MgNiP (space group I41md) | DFT (r2SCAN) | cell volume: 179.2 Å³ | number of atoms in the cell: 12
orthorhombic Ti2Cd (space group Fmmm, no. 69) | DFT-PBEsol | cell volume: 211.3 Å³ | number of formula units Z: 4
tetragonal Zr2Zn (space group I4/mmm, no. 139) | DFT (LDA) | cell volume: 114.9 Å³ | number of formula units Z: 2 | volume per atom: 19.15 Å³
Y2AsPS8 (space group I-4m2) | vdW-DF-cx | cell volume (Z = 2): 576.3 Å³ | volume per atom: 24.01 Å³
rhombohedral SiC4 (space group R3m, no. 160) | PET-OMat-S (machine-learned potential) | cell volume (hexagonal axes): 228.0 Å³ | number of formula units Z: 6
rhombohedral Li3AgNb2O4 (space group R-3m, no. 166) | DFT (r2SCAN) | cell volume (hexagonal axes, Z = 3): 328.8 Å³
trigonal CaBi2O6 (space group P-31m, no. 162) | DFT-PBE | cell volume (9 atoms): 138.2 Å³
orthorhombic HfRhP (space group Pnma, no. 62) | DFT (r2SCAN) | cell volume: 179.3 Å³ | number of atoms in the cell: 12